{"formula": "Ba3CrS5", "sg": "P63/mcm", "xc": "r²SCAN", "size of the Cr NMR quadrupolar coupling CQ [MHz]": 2.33, "highest NQR transition frequency for Cr [MHz]": 1.17}
{"formula": "monoclinic Ca4LaO(BO3)3", "sg": "Cm", "case": "boron monovacancy, Wyck. 4b, frac. coords. 0.31 0.2 0.76", "xc": "r2SCAN with HSE06 band edges", "remark": "further charges may be stable", "ZPL of the conduction-band-to-defect transition (initial charge state -1) [eV]": 3.24, "classical ΔEb for nonradiative electron capture at charge -1 [eV]": 0.01}
{"formula": "monoclinic NaYO2(24-1) surface", "sg": "C2/c", "xc": "r²SCAN", "E_surf [J/m^2]": 0.8}
{"formula": "C6H10O6", "sg": "C2", "xc": "r2SCAN+rVV10", "bulk modulus divided by modulus of rigidity": 2.01, "longitudinal sound velocity vL [km/s]": 4.41, "shear-wave speed cs [km/s]": 2.41, "average speed of sound [km/s]": 2.69, "θD [K]": 391, "minimum lattice thermal conductivity κ_min [W m⁻¹ K⁻¹]": 1.2}